When Zn<sub>12</sub>Cu<sub>6</sub>Fe (R-3) is calculated with r²SCAN, the electrons per atom (filled shells, Fe 3d) is 6.9, the band centre from the Fermi level (filled shells, Fe 3d) is -2.86 eV, the electrons per atom (filled shells, Cu 3d) is 9.8, the band centre from the Fermi level (filled shells, Cu 3d) is -3.49 eV, the electrons per atom (filled shells, Zn 3d) is 10 and the band centre from the Fermi level (filled shells, Zn 3d) is -7.75 eV.
We ran r²SCAN+rVV10 on RbCsHI<sub>3</sub> (Cmcm) and found that its electrons per atom (filled shells, I 5p) is 5.5 and its band centre from the valence band top (filled shells, I 5p) is -0.93 eV.
We ran r²SCAN+rVV10 on GaMnCuTe<sub>4</sub> (P4<sub>1</sub>22) and found that its electrons per atom (filled shells, Cu 3d) is 9.8, its band centre from the Fermi level (filled shells, Cu 3d) is -2.70 eV, its electrons per atom (filled shells, Mn 3d) is 5.5, its band centre from the Fermi level (filled shells, Mn 3d) is -3.47 eV, its electrons per atom (filled shells, Ga 4s) is 1.2 and its band centre from the Fermi level (filled shells, Ga 4s) is -6.90 eV.
When Sn<sub>2</sub>PdNiLa (P4/nmm) is calculated with r²SCAN, the electrons per atom (filled shells, La 5d) is 2.1, the band centre from the Fermi level (filled shells, La 5d) is -2.26 eV, the electrons per atom (filled shells, La 4f) is 0.2, the band centre from the Fermi level (filled shells, La 4f) is -1.65 eV, the electrons per atom (filled shells, Ni 3d) is 8.9 and the band centre from the Fermi level (filled shells, Ni 3d) is -1.62 eV.
We ran r²SCAN on InZn<sub>2</sub>Sr<sub>2</sub> (C2/c) and found that its electrons per atom (filled shells, Zn 3d) is 10, its band centre from the Fermi level (filled shells, Zn 3d) is -7.33 eV, its electrons per atom (filled shells, In 5s) is 1.6, its band centre from the Fermi level (filled shells, In 5s) is -5.31 eV, its electrons per atom (filled shells, In 5p) is 3.6 and its band centre from the Fermi level (filled shells, In 5p) is -1.62 eV.
When La6PdGa3 (Pnnm) is calculated with r²SCAN, the electrons per atom (filled shells, La 5d) is 2.2, the band centre from the Fermi level (filled shells, La 5d) is -1.52 eV, the electrons per atom (filled shells, La 4f) is 0.2, the band centre from the Fermi level (filled shells, La 4f) is -1.10 eV, the electrons per atom (filled shells, Pd 4d) is 9.1 and the band centre from the Fermi level (filled shells, Pd 4d) is -3.63 eV.
We ran r²SCAN on ZrNiBN (P4/nmm) and found that its electrons per atom (filled shells, Zr 4d) is 2.6, its band centre from the Fermi level (filled shells, Zr 4d) is -4.01 eV, its electrons per atom (filled shells, Ni 3d) is 8.7, its band centre from the Fermi level (filled shells, Ni 3d) is -2.87 eV, its electrons per atom (filled shells, B 2p) is 2.4 and its band centre from the Fermi level (filled shells, B 2p) is -5.05 eV.
We ran r²SCAN on InNa<sub>3</sub>Rb<sub>2</sub>O<sub>4</sub> (Pnnm) and found that its electrons per atom (filled shells, O 2p) is 5.2 and its band centre from the valence band top (filled shells, O 2p) is -0.72 eV.
We ran r²SCAN on Zn<sub>3</sub>CuLa (Cmcm) and found that its electrons per atom (filled shells, Zn 3d) is 10 and its band centre from the Fermi level (filled shells, Zn 3d) is -7.36 eV.
When CuCo<sub>2</sub>P<sub>2</sub>O<sub>8</sub> (P-1) is calculated with r²SCAN+U, the electrons per atom (filled shells, O 2p) is 5.1 and the band centre from the valence band top (filled shells, O 2p) is -3.86 eV.
When hexagonal NiFeGe is calculated with r²SCAN, the electrons per atom (filled shells, Fe 3d) is 6.7, the band centre from the Fermi level (filled shells, Fe 3d) is -2.96 eV, the electrons per atom (filled shells, Ni 3d) is 8.9, the band centre from the Fermi level (filled shells, Ni 3d) is -2.39 eV, the electrons per atom (filled shells, Ge 4s) is 1.5 and the band centre from the Fermi level (filled shells, Ge 4s) is -10.02 eV.
When ReRb<sub>2</sub>I<sub>4</sub>Br<sub>2</sub> (C2/m) is calculated with r²SCAN+rVV10, the electrons per atom (filled shells, Br 4p) is 5.4 and the band centre from the valence band top (filled shells, Br 4p) is -2.34 eV.
When InNi<sub>2</sub>Tb<sub>2</sub> (P4/mbm) is calculated with r²SCAN, the electrons per atom (filled shells, In 5p) is 2.3 and the band centre from the Fermi level (filled shells, In 5p) is -2.30 eV.
We ran r²SCAN+rVV10 on C<sub>17</sub>H<sub>12</sub>BrClN<sub>2</sub>O (P-1) and found that its electrons per atom (filled shells, N 2p) is 3.1, its band centre from the valence band top (filled shells, N 2p) is -4.82 eV, its electrons per atom (filled shells, Br 4p) is 5.0, its band centre from the valence band top (filled shells, Br 4p) is -2.45 eV, its electrons per atom (filled shells, Cl 3p) is 5.0 and its band centre from the valence band top (filled shells, Cl 3p) is -3.46 eV.
When NbTiGe (P-62m) is calculated with r²SCAN, the electrons per atom (filled shells, Ti 3d) is 2.9, the band centre from the Fermi level (filled shells, Ti 3d) is -2.07 eV, the electrons per atom (filled shells, Nb 4d) is 4.4, the band centre from the Fermi level (filled shells, Nb 4d) is -2.30 eV, the electrons per atom (filled shells, Ge 4s) is 1.3 and the band centre from the Fermi level (filled shells, Ge 4s) is -9.69 eV.
When RuLa<sub>2</sub>CaO<sub>6</sub> (P2<sub>1</sub>/c) is calculated with r²SCAN, the electrons per atom (filled shells, O 2p) is 4.9 and the band centre from the valence band top (filled shells, O 2p) is -3.83 eV.
When Rh<sub>5</sub>Co<sub>3</sub> (Cmmm) is calculated with r²SCAN, the electrons per atom (filled shells, Co 3d) is 7.6, the band centre from the Fermi level (filled shells, Co 3d) is -3.02 eV, the electrons per atom (filled shells, Rh 4d) is 8.3 and the band centre from the Fermi level (filled shells, Rh 4d) is -2.99 eV.
We ran r²SCAN+U on Pu<sub>3</sub>AgK<sub>4</sub>O<sub>12</sub> (C2/m) and found that its electrons per atom (filled shells, Pu 5f) is 4.7, its band centre from the valence band top (filled shells, Pu 5f) is -2.17 eV, its electrons per atom (filled shells, O 2p) is 4.6 and its band centre from the valence band top (filled shells, O 2p) is -2.66 eV.
We ran r²SCAN+rVV10 on AlLa<sub>3</sub>C<sub>3</sub> (Pmma) and found that its electrons per atom (filled shells, C 2p) is 3.1 and its band centre from the Fermi level (filled shells, C 2p) is -3.47 eV.
We ran r²SCAN+rVV10 on Bi<sub>2</sub>InZnBa (C2/m) and found that its electrons per atom (filled shells, Ba 5p) is 6.0, its band centre from the Fermi level (filled shells, Ba 5p) is -14.51 eV, its electrons per atom (filled shells, Zn 3d) is 10, its band centre from the Fermi level (filled shells, Zn 3d) is -7.56 eV, its electrons per atom (filled shells, In 5s) is 1.4 and its band centre from the Fermi level (filled shells, In 5s) is -5.47 eV.
We ran r²SCAN on UCe<sub>2</sub>As<sub>2</sub>N<sub>2</sub> (C2/m) and found that its electrons per atom (filled shells, Ce 5d) is 1.7, its band centre from the Fermi level (filled shells, Ce 5d) is -3.49 eV, its electrons per atom (filled shells, Ce 4f) is 1.2, its band centre from the Fermi level (filled shells, Ce 4f) is -0.44 eV, its electrons per atom (filled shells, U 6d) is 2.5 and its band centre from the Fermi level (filled shells, U 6d) is -4.06 eV.
When Pb<sub>2</sub>AgK<sub>3</sub>O<sub>6</sub> (C2/m) is calculated with r²SCAN, the electrons per atom (filled shells, K 3p) is 5.9, the band centre from the valence band top (filled shells, K 3p) is -13.15 eV, the electrons per atom (filled shells, Ag 4d) is 9.9, the band centre from the valence band top (filled shells, Ag 4d) is -1.81 eV, the electrons per atom (filled shells, Pb 6s) is 1.0 and the band centre from the valence band top (filled shells, Pb 6s) is -7.53 eV.
We ran r²SCAN on SnCa<sub>2</sub>Ge (Amm2) and found that its electrons per atom (filled shells, Ge 4p) is 3.6 and its band centre from the Fermi level (filled shells, Ge 4p) is -2.46 eV.
We ran r²SCAN+rVV10 on AcKTe<sub>2</sub> (R-3m) and found that its electrons per atom (filled shells, K 3p) is 6.0, its band centre from the valence band top (filled shells, K 3p) is -13.23 eV, its electrons per atom (filled shells, Ac 6d) is 1.8, its electrons per atom (filled shells, Ac 5f) is 0.4, its band centre from the valence band top (filled shells, Ac 5f) is -1.68 eV and its electrons per atom (filled shells, Te 5s) is 1.7.
We ran r²SCAN on GaCu<sub>11</sub>La (C2/m) and found that its electrons per atom (filled shells, La 5d) is 2.5, its band centre from the Fermi level (filled shells, La 5d) is -2.96 eV, its electrons per atom (filled shells, La 4f) is 0.2, its band centre from the Fermi level (filled shells, La 4f) is -2.34 eV, its electrons per atom (filled shells, Cu 3d) is 9.8 and its band centre from the Fermi level (filled shells, Cu 3d) is -3.17 eV.
We ran r²SCAN+U on CoY<sub>2</sub>O<sub>5</sub> (Pnma) and found that its electrons per atom (filled shells, Y 4d) is 1.1, its band centre from the Fermi level (filled shells, Y 4d) is -2.69 eV, its electrons per atom (filled shells, Co 3d) is 6.8, its band centre from the Fermi level (filled shells, Co 3d) is -4.53 eV, its electrons per atom (filled shells, O 2p) is 4.9 and its band centre from the Fermi level (filled shells, O 2p) is -2.26 eV.
We ran r²SCAN+U on PuGd<sub>2</sub>O<sub>6</sub> (Immm) and found that its electrons per atom (filled shells, Pu 5f) is 4.6, its band centre from the valence band top (filled shells, Pu 5f) is -2.16 eV, its electrons per atom (filled shells, O 2p) is 4.7 and its band centre from the valence band top (filled shells, O 2p) is -2.55 eV.
We ran r²SCAN on Pd<sub>6</sub>Mg<sub>2</sub>B (Fm-3m) and found that its electrons per atom (filled shells, Pd 4d) is 9.4, its band centre from the Fermi level (filled shells, Pd 4d) is -2.76 eV, its electrons per atom (filled shells, B 2p) is 2.3 and its band centre from the Fermi level (filled shells, B 2p) is -4.89 eV.
When C<sub>3</sub>H<sub>7</sub>CdCl<sub>2</sub>NO<sub>2</sub> (Pna2<sub>1</sub>) is calculated with r²SCAN+rVV10, the electrons per atom (filled shells, C 2p) is 2.6, the band centre from the valence band top (filled shells, C 2p) is -4.83 eV, the electrons per atom (filled shells, O 2p) is 4.8, the band centre from the valence band top (filled shells, O 2p) is -2.90 eV, the electrons per atom (filled shells, Cl 3p) is 5.7 and the band centre from the valence band top (filled shells, Cl 3p) is -1.14 eV.
We ran r²SCAN+rVV10 on trifluorophosphine sulfide (P2<sub>1</sub>/c) and found that its electrons per atom (filled shells, P 3p) is 1.3, its band centre from the valence band top (filled shells, P 3p) is -5.84 eV, its electrons per atom (filled shells, S 3p) is 4.4, its band centre from the valence band top (filled shells, S 3p) is -0.96 eV, its electrons per atom (filled shells, F 2p) is 5.4 and its band centre from the valence band top (filled shells, F 2p) is -6.04 eV.
When InPd<sub>2</sub>Ce<sub>2</sub> (P4/mbm) is calculated with r²SCAN, the electrons per atom (filled shells, In 5s) is 1.2, the band centre from the Fermi level (filled shells, In 5s) is -5.46 eV, the electrons per atom (filled shells, In 5p) is 2.1 and the band centre from the Fermi level (filled shells, In 5p) is -1.85 eV.
We ran r²SCAN on GaIrTiMg (F-43m) and found that its electrons per atom (filled shells, Ga 4p) is 2.8 and its band centre from the Fermi level (filled shells, Ga 4p) is -3.45 eV.